compound & space group & method & remark & magnetic moment [μB/formula unit] \\
\hline
Ga₂Fe₂Mn₆VTi₆Si & C2/m & r2SCAN meta-GGA & - & 0.55 \\
Zn7Ru(O2)8 & R-3 & r2SCAN meta-GGA & - & 0.00 \\
Fe₄O₃F₅ & Cmcm & PBE+U & not the ground state & 19.00 \\
TcTa₃S₆ & P6₃22 & r2SCAN meta-GGA & - & 0.00 \\